Calculated properties

formula; space group; functional; remark; result
monoclinic C12H10MnN4O10; C2/c; r2SCAN+rVV10; -; "mean-field ordering temperature 1.7 K; Curie-Weiss temperature θCW -1.7 K; bandwidth of the spin-wave dispersion 0.18 meV; maximum magnon velocity 0.18 km/s"
triclinic C16H18Cu3N2O18P4; P-1; r2SCAN+rVV10; -; "mean-field ordering temperature 107 K; Curie-Weiss temperature θCW -98 K; bandwidth of the spin-wave dispersion 47 meV; maximum magnon velocity 33 km/s"
hexagonal Sc6FeTe2 (scandium iron telluride); P-62m; r2SCAN; -; "mean-field ordering temperature 495 K; Curie-Weiss temperature θCW 495 K; bandwidth of the spin-wave dispersion 217 meV"
triclinic NaCu2HfCl8 (sodium copper hafnium chloride); P-1; r2SCAN+U+rVV10; -; "mean-field ordering temperature 334 K; Curie-Weiss temperature θCW 322 K; bandwidth of the spin-wave dispersion 685 meV; maximum magnon velocity 9.1 km/s"
RbFe2Cl8; C2/m; r2SCAN; -; "mean-field ordering temperature 203 K; bandwidth of the spin-wave dispersion 43 meV; maximum magnon velocity 9.0 km/s"
CaIrO3; R-3c; r2SCAN; -; "mean-field ordering temperature 458 K; Curie-Weiss temperature θCW 458 K; bandwidth of the spin-wave dispersion 623 meV"
orthorhombic HfCrGe (hafnium chromium germanide); Pnma; r2SCAN; -; "mean-field ordering temperature 1710 K; Curie-Weiss temperature θCW -1470 K; bandwidth of the spin-wave dispersion 365 meV"
LaFeP; P4/nmm; r2SCAN; The state that began with all its spins parallel has moments of quite other sizes, and lies 63 meV per spin above this order in r2SCAN+rVV10, which is far less than in the model. So its spins don't follow the model, and none of these values can be relied on; "mean-field ordering temperature 518 K; Curie-Weiss temperature θCW -1010 K; bandwidth of the spin-wave dispersion 270 meV; maximum magnon velocity 96 km/s"